Task: estimate the r2SCAN meta-GGA result for the Mössbauer signal from 99Ru nuclei in Y₂Ru₅B₄ (yttrium ruthenium boride) (Fmmm, #69).
Answer: mean IS (vs. metallic Ru) -0.10 mm/s